ScGe (Cmcm), spin-orbit: if heavy; r2SCAN; phonon-limited resistivity at 300 K along the most conductive direction (r2SCAN, with any spin-orbit correction) 10.93 micro-ohm cm; resistivity along the most resistive direction divided by that along the least resistive (r²SCAN, any spin-orbit correction included) 5.73; ρ_ph(77 K) from Ziman's formula (r2SCAN, with any SOC correction) 2.67 micro-ohm cm; (1/ρ)(dρ/dT) of the phonon-limited resistivity at 300 K in r2SCAN with any SOC correction 0.377 % per K; τ_Drude(300 K) 14.2 fs; Drude plasma frequency calculated with r2SCAN 3.98 eV
Sr2Zn3Al (P-6m2); r2SCAN; phonon-limited resistivity at 300 K along the most conductive direction (r2SCAN, with any spin-orbit correction) 22.96 micro-ohm cm